Calculations on Y2MgPd9 in P4/mmm, #123 with r2SCAN yield a real permittivity ε′ at 633 nm of 9.3 and an imaginary permittivity ε″ at 633 nm of 15.
Calculations on Mg3NiRu2Sn3 in P-62m with r2SCAN yield a real permittivity ε′ at 633 nm of 1.2 and an imaginary permittivity ε″ at 633 nm of 14.
Calculations on La3Ru2B2N3 in I4/mmm with r2SCAN yield a real permittivity ε′ at 633 nm of 3.6 and an imaginary permittivity ε″ at 633 nm of 10.
With r2SCAN, we obtain for Ag12AlSn3 in P4/mmm a real permittivity ε′ at 633 nm of -17 and an imaginary permittivity ε″ at 633 nm of 6.5.